DFT results

cubic ZrRhZnIn(110) slab (F-43m, cubic), 4.6 Å film / PBEsol+DMFT / electronic heat capacity coefficient γ 9.556 mJ/(mol K²)